We ran PBEsol+D3 on zinc metastannate (R32) and found that its unit-cell volume (hexagonal axes) is 342.2 Å³ and its number of formula units Z is 6. We ran rev-vdW-DF2 on titanium oxybromide (Pmmn) and found that its cell volume V (Z = 2) is 107.7 Å³ and its volume per atom is 17.95 Å³.